Calculated properties

r²SCAN gives Ba₂Rh₂Ga₃ (C2/m, no. 12) a Vzz(Ba) of -17.4 ×10²¹ V/m², a η of the EFG at Ba of 0.36, an abs(CQ) for Ba of 99.4 MHz, a highest NQR transition frequency for Ba of 50.8 MHz, a Vzz(Rh) of -9.94 ×10²¹ V/m² and a η of the EFG at Rh of 0.91.